First-principles data

## MnIr3Al4 in Pmmm, No. 47
r2SCAN meta-GGA results
energy above the ground-state hull: 59 meV/atom
cohesive energy: 5.71 eV/atom
total density of states (TDOS) at EF: 0.32 per eV per atom
bare Sommerfeld coefficient: 6.08 mJ/(mol K²)
theoretical density: 11.4 g/cm³
energy of formation including the spin-orbit interaction: -0.816 eV/atom

## Sr2RhGa2 in C2/m, No. 12
r2SCAN meta-GGA results
energy above the ground-state hull: 64 meV/atom
cohesive energy: 3.50 eV/atom
total density of states (TDOS) at EF: 0.54 per eV per atom
bare Sommerfeld coefficient: 6.35 mJ/(mol K²)
theoretical density: 5.39 g/cm³